Computed values

| Compound | Space group | Case | Method | Remark | Result |
|---|---|---|---|---|---|
| Ga2AlN3 | Imm2 | N on Ga's site | r2SCAN with HSE06 band edges | - | 0–0 transition energy for hole capture starting from charge state 0 2.20 eV; reorganization energy for hole capture by the q = 0 defect 0.47 eV; mean phonon energy ħω for hole capture at q = 0 73 meV; lower limit of the Huang-Rhys parameter for hole capture at q = 0 6.5; classical nonradiative hole-trapping barrier (defect charge 0 before capture) 1.58 eV; emission peak energy for radiative hole capture in charge state 0 1.73 eV |
| wurtzite AlSb | P63mc | interstitial Sb | r2SCAN+rVV10 with HSE06 band edges | - | 0–0 transition energy for hole capture starting from charge state -1 0.85 eV; reorganization energy for hole capture by the q = -1 defect 0.15 eV; mean phonon energy ħω for hole capture at q = -1 23 meV; lower limit of the Huang-Rhys parameter for hole capture at q = -1 6.6; classical nonradiative hole-trapping barrier (defect charge -1 before capture) 0.79 eV; emission peak energy for radiative hole capture in charge state -1 0.70 eV |
| Ag2VO2(AsO4) | P-1 | interstitial H | r2SCAN with HSE06 band edges | - | 0–0 transition energy for hole capture starting from charge state 0 2.09 eV; reorganization energy for hole capture by the q = 0 defect 0.37 eV; mean phonon energy ħω for hole capture at q = 0 85 meV; classical nonradiative hole-trapping barrier (defect charge 0 before capture) 2.03 eV; emission peak energy for radiative hole capture in charge state 0 1.72 eV; emission bandwidth at room temperature for hole capture by a center of charge 0 0.43 eV |
| monoclinic wolframite ScNbO₄ | - | H interstitial (Hᵢ) | r2SCAN with HSE06 band edges | further charges may be stable | 0–0 transition energy for hole capture starting from charge state 0 4.36 eV; reorganization energy for hole capture by the q = 0 defect 0.88 eV; mean phonon energy ħω for hole capture at q = 0 84 meV; lower limit of the Huang-Rhys parameter for hole capture at q = 0 10.5; classical nonradiative hole-trapping barrier (defect charge 0 before capture) 3.45 eV; emission peak energy for radiative hole capture in charge state 0 3.48 eV |
| Mg2CdZnS4 | I-42m | Ce on Cd's site | r2SCAN with HSE06 band edges | further charges may be stable | zero-phonon line energy E_ZPL for capture of an electron by the defect with charge +2 3.27 eV; E_rel (e⁻ capture at q = +2) 0.31 eV; average vibrational quantum for electron capture by a centre of charge +2 38 meV; lower bound on the Huang–Rhys factor S for electron capture in charge state +2 8.1; classical energy barrier to non-radiative electron capture by the defect in charge state +2 7.05 eV; vertical emission energy for radiative electron capture by the +2 state 2.96 eV |
| Al4 O8 Si1 | C2/m | O vacancy (VO), site 4i at 0.36 0 0.54 | r2SCAN with HSE06 band edges | further charges may be stable | 0–0 transition energy for hole capture starting from charge state 0 3.35 eV; reorganization energy for hole capture by the q = 0 defect 1.63 eV; mean phonon energy ħω for hole capture at q = 0 69 meV; classical nonradiative hole-trapping barrier (defect charge 0 before capture) 0.45 eV; emission peak energy for radiative hole capture in charge state 0 1.71 eV; emission bandwidth at room temperature for hole capture by a center of charge 0 0.85 eV |
| ferroelectric LiNbO₃ | R3c | Ti-on-Nb substitution (TiNb) | r2SCAN with HSE06 band edges | further charges may be stable | zero-phonon line energy E_ZPL for capture of an electron by the defect with charge 0 3.93 eV; E_rel (e⁻ capture at q = 0) 1.29 eV; average vibrational quantum for electron capture by a centre of charge 0 57 meV; lower bound on the Huang–Rhys factor S for electron capture in charge state 0 22.7; classical energy barrier to non-radiative electron capture by the defect in charge state 0 1.36 eV; vertical emission energy for radiative electron capture by the 0 state 2.65 eV |
| C₂₂H₁₄ | P2₁ | N-on-C substitution (NC), site 2a at 0.4 0.46 0.58 | r2SCAN+rVV10 with HSE06 band edges | - | zero-phonon line energy E_ZPL for capture of an electron by the defect with charge +1 1.77 eV; E_rel (e⁻ capture at q = +1) 0.13 eV; average vibrational quantum for electron capture by a centre of charge +1 162 meV; lower bound on the Huang–Rhys factor S for electron capture in charge state +1 0.8; classical energy barrier to non-radiative electron capture by the defect in charge state +1 5.04 eV; vertical emission energy for radiative electron capture by the +1 state 1.64 eV |
| Er1 Na1 O2 | C2/c | N-on-O substitution (NO), site 8f at 0.23 0.31 0.71 | r2SCAN with HSE06 band edges | - | zero-phonon line energy E_ZPL for capture of an electron by the defect with charge 0 3.38 eV; E_rel (e⁻ capture at q = 0) 1.16 eV; average vibrational quantum for electron capture by a centre of charge 0 46 meV; lower bound on the Huang–Rhys factor S for electron capture in charge state 0 25.4; classical energy barrier to non-radiative electron capture by the defect in charge state 0 1.06 eV; vertical emission energy for radiative electron capture by the 0 state 2.22 eV |
| Cd1 Te2 Zn1 | Cm | Te-on-Zn antisite defect (TeZn), site 2a at 0.75 0 0.42 | r2SCAN+rVV10 with HSE06 band edges | - | 0–0 transition energy for hole capture starting from charge state -1 0.95 eV; reorganization energy for hole capture by the q = -1 defect 0.57 eV; mean phonon energy ħω for hole capture at q = -1 6 meV; lower limit of the Huang-Rhys parameter for hole capture at q = -1 103.7; classical nonradiative hole-trapping barrier (defect charge -1 before capture) 0.06 eV |
| BaIn2O4 | P21/m | Ni on In's site, site 2e at 0.84 0.25 0.89 | r2SCAN with HSE06 band edges | - | 0–0 transition energy for hole capture starting from charge state -1 2.17 eV; reorganization energy for hole capture by the q = -1 defect 0.99 eV; mean phonon energy ħω for hole capture at q = -1 45 meV; lower limit of the Huang-Rhys parameter for hole capture at q = -1 22.2; classical nonradiative hole-trapping barrier (defect charge -1 before capture) 0.36 eV; emission peak energy for radiative hole capture in charge state -1 1.19 eV |
| O7 Si2 Sr2 Zn1 | P4̄2₁m | Al-on-Si substitution (AlSi) | r2SCAN with HSE06 band edges | further charges may be stable | zero-phonon line energy E_ZPL for capture of an electron by the defect with charge 0 4.22 eV; E_rel (e⁻ capture at q = 0) 1.36 eV; average vibrational quantum for electron capture by a centre of charge 0 53 meV; lower bound on the Huang–Rhys factor S for electron capture in charge state 0 25.8; classical energy barrier to non-radiative electron capture by the defect in charge state 0 1.49 eV; vertical emission energy for radiative electron capture by the 0 state 2.86 eV |
| cubic Sc₂O₃ | Ia3̄ | Na interstitial (Naᵢ) | HSE | further charges may be stable | 0–0 transition energy for hole capture starting from charge state 0 5.11 eV; reorganization energy for hole capture by the q = 0 defect 1.10 eV; mean phonon energy ħω for hole capture at q = 0 61 meV; lower limit of the Huang-Rhys parameter for hole capture at q = 0 18.1; classical nonradiative hole-trapping barrier (defect charge 0 before capture) 3.64 eV; emission peak energy for radiative hole capture in charge state 0 4.01 eV |
| YVO4 | I41/amd | interstitial H | r2SCAN with HSE06 band edges | - | 0–0 transition energy for hole capture starting from charge state 0 3.52 eV; mean phonon energy ħω for hole capture at q = 0 83 meV; emission peak energy for radiative hole capture in charge state 0 2.38 eV |
| ferroelectric LiTaO₃ | - | Cl-on-O substitution (ClO) | HSE | further charges may be stable | 0–0 transition energy for hole capture starting from charge state 0 5.10 eV; reorganization energy for hole capture by the q = 0 defect 0.89 eV; mean phonon energy ħω for hole capture at q = 0 87 meV; lower limit of the Huang-Rhys parameter for hole capture at q = 0 10.2; classical nonradiative hole-trapping barrier (defect charge 0 before capture) 5.02 eV; emission peak energy for radiative hole capture in charge state 0 4.22 eV |
| Ba1 F8 Sr3 | Pm3̄m | S-on-F substitution (SF) | r2SCAN with HSE06 band edges | further charges may be stable | 0–0 transition energy for hole capture starting from charge state -1 4.79 eV; reorganization energy for hole capture by the q = -1 defect 1.08 eV; mean phonon energy ħω for hole capture at q = -1 38 meV; lower limit of the Huang-Rhys parameter for hole capture at q = -1 28.8; emission peak energy for radiative hole capture in charge state -1 3.71 eV |